crystal; space group; method; magnetic moment per formula unit [μB]
LaAl4Si3; P-3; DFT-PBEsol; 0.00